{"formula": "MoAlB MAB phase", "case": "neutral V_Al", "xc": "r2SCAN with the RPA's correction", "Al vacancy formation energy with RPA correction [eV]": 1.18}